DFT (r2SCAN) predicts that NbLuSr$_2$O$_6$ [P2$_1$/c] (at 600 K) has a frequency below which heat is carried (50%) of 60 cm-1 and a frequency below which heat is carried (90%) of 217 cm-1.
DFT (r2SCAN) predicts that PdSO$_4$ [P4$_2$/m] (at 300 K) has a frequency below which heat is carried (50%) of 69 cm-1 and a frequency below which heat is carried (90%) of 158 cm-1.
DFT (r2SCAN) gives WAlYO$_6$ [P$\bar{3}$1c] (at 600 K) a frequency below which heat is carried (50%) of 69 cm-1 and a frequency below which heat is carried (90%) of 196 cm-1.
DFT (r2SCAN) gives Pt$_2$MgBa$_3$O$_9$ [P6$_3$/mmc] (at 600 K) a frequency below which heat is carried (50%) of 49 cm-1 and a frequency below which heat is carried (90%) of 133 cm-1.
DFT (r2SCAN) predicts that Ag$_3$GeP$_7$ [P2$_1$/m] (at 300 K) has a frequency below which heat is carried (50%) of 35 cm-1 and a frequency below which heat is carried (90%) of 104 cm-1.
DFT (r2SCAN) predicts that tetragonal PbTiO3 [P4mm] (at 600 K) has a frequency below which heat is carried (50%) of 58 cm-1 and a frequency below which heat is carried (90%) of 441 cm-1.
DFT (r2SCAN) gives InAg$_2$BS$_4$ [I$\bar{4}$] (at 300 K) a frequency below which heat is carried (50%) of 40 cm-1 and a frequency below which heat is carried (90%) of 163 cm-1.
DFT (r2SCAN) predicts that Cd$_7$MgO$_8$ [P3m1] (at 300 K) has a frequency below which heat is carried (50%) of 46 cm-1 and a frequency below which heat is carried (90%) of 94 cm-1.
r2SCAN+rVV10 gives Ce$_3$LaRb$_4$S$_8$ [R$\bar{3}$m] (at 300 K) a frequency below which heat is carried (50%) of 49 cm-1 and a frequency below which heat is carried (90%) of 99 cm-1.
r2SCAN+rVV10 predicts that In$_2$Mg$_2$Te$_5$ [P$\bar{3}$m1] (at 300 K) has a frequency below which heat is carried (50%) of 33 cm-1 and a frequency below which heat is carried (90%) of 66 cm-1.
DFT (r2SCAN) predicts that Bi$_2$O$_6$Se [Ccce] (at 300 K) has a frequency below which heat is carried (50%) of 69 cm-1 and a frequency below which heat is carried (90%) of 296 cm-1.
r2SCAN+U predicts that Ba3FeSbO7 [I4mm] (at 300 K) has a frequency below which heat is carried (50%) of 59 cm-1 and a frequency below which heat is carried (90%) of 242 cm-1.
r2SCAN+rVV10 predicts that Ca$_6$S$_5$ [C2/m] (at 300 K) has a frequency below which heat is carried (50%) of 85 cm-1 and a frequency below which heat is carried (90%) of 185 cm-1.
DFT (r2SCAN) predicts that NbMg$_2$LaN$_4$ [Pmn2$_1$] (at 300 K) has a frequency below which heat is carried (50%) of 52 cm-1 and a frequency below which heat is carried (90%) of 216 cm-1.
DFT (r2SCAN) predicts that CrZn$_3$N$_4$ [Pmn2$_1$] (at 300 K) has a frequency below which heat is carried (50%) of 59 cm-1 and a frequency below which heat is carried (90%) of 105 cm-1.
r2SCAN+U gives Ni$_4$MgO$_8$ [R$\bar{3}$m] (at 300 K) a frequency below which heat is carried (50%) of 115 cm-1 and a frequency below which heat is carried (90%) of 243 cm-1.
r2SCAN+rVV10 predicts that ZrTeSeS [P2$_1$/m] (at 300 K) has a frequency below which heat is carried (50%) of 40 cm-1 and a frequency below which heat is carried (90%) of 98 cm-1.
DFT (r2SCAN) gives RbSmO2 [R-3m] (at 300 K) a frequency below which heat is carried (50%) of 82 cm-1 and a frequency below which heat is carried (90%) of 164 cm-1.
r2SCAN+rVV10 gives Ga$_2$MgTe$_4$ [R$\bar{3}$m] (at 600 K) a frequency below which heat is carried (50%) of 41 cm-1 and a frequency below which heat is carried (90%) of 79 cm-1.
DFT (r2SCAN) predicts that Sr2PdF6 [Cmce] (at 300 K) has a frequency below which heat is carried (50%) of 44 cm-1 and a frequency below which heat is carried (90%) of 143 cm-1.
DFT (r2SCAN) predicts that Ga$_2$Mg$_2$SrN$_4$ [Cm] (at 600 K) has a frequency below which heat is carried (50%) of 74 cm-1 and a frequency below which heat is carried (90%) of 292 cm-1.
r2SCAN+rVV10 gives RbLuS2 [R-3m] (at 300 K) a frequency below which heat is carried (50%) of 59 cm-1 and a frequency below which heat is carried (90%) of 106 cm-1.
r2SCAN+U gives Fe$_2$H$_3$P$_3$O$_9$ [P6$_3$/m] (at 600 K) a frequency below which heat is carried (50%) of 53 cm-1.
DFT (r2SCAN) gives Ca$_3$GeN$_3$ [R$\bar{3}$] (at 600 K) a frequency below which heat is carried (50%) of 71 cm-1 and a frequency below which heat is carried (90%) of 191 cm-1.